crystal	space group	functional	unit cell volume [Å³]	number of atoms in the cell
intermetallic MgYAu2Zn2	#164	r2SCAN+D3(BJ)-ATM+SOC	111.3	6
Y3InN4	Pm-3m	rev-vdW-DF2	115.2	8